Simulation summary

compound; symmetry; case; method; electronic heat capacity coefficient γ [mJ/(mol K²)]
CoInSi (cobalt indium silicide); P21/m, No. 11; -; PBEsol+DMFT; 4.872
Hf-Nb-Ru-Zn compound HfNbRuZn; I4/mmm, No. 139; -; PBEsol+DMFT; 7.552
VSn3Se3Te5; P3m1, No. 156; in the unit cell of Mo3VSe3Te5; PBEsol+DMFT; 26.29
Y-Pd-Mg compound Y3Pd2Mg; P4/mmm, No. 123; -; PBEsol+DMFT; 10.188
Cr3PdN; Pm-3m; -; PBEsol+DMFT; 34.620
Ta2W3Ti4; P-3m1; -; PBEsol+DMFT; 34.452
ZrVSb (zirconium vanadium antimonide); -; (100)-cut slab, thickness t ≈ 8 Å (ordered-cell indices), As substitution at the outermost Sb sites; PBEsol+DMFT; 4.251
V4Ru3Co; P4/mmm; (110) surface, 4.2 Å film; PBEsol+DMFT; 34.504